PBEsol, with HSE06's band energies run on rhombohedral Se2W (R3m, rhombohedral), carriers: holes finished: full-matrix-element hole mobility along the axis where it is largest = 500 cm²/(V s), basal-plane hole mobility = 500 cm²/(V s), c-axis hole mobility (tetragonal, trigonal or hexagonal crystal) = 230 cm²/(V s), hole weighted mobility μw (mobility × DOS mass^(3/2)) = 230 cm²/(V s), momentum relaxation time τm for holes = 160 fs, absolute value of the Seebeck coefficient S at p = 10¹⁸ cm⁻³ (p-type, same model) = 410 uV/K